Calculated properties

At the r2SCAN level, Ba and Ti on each other's sites in BaTi5O11 (P21/c) (charge: 0) (remark: ends as another defect, in which an exchanged atom lies far from the site that it was given) shows an E_f (close antisite pair) of 3.03 eV.
According to r²SCAN with HSE06 band edges, substitutional I on the Te site (I_Te) in orthorhombic ruthenium ditelluride has a 300 K emission peak width (FWHM) for capture of a VBM hole by the 0 charge state of 0.22 eV.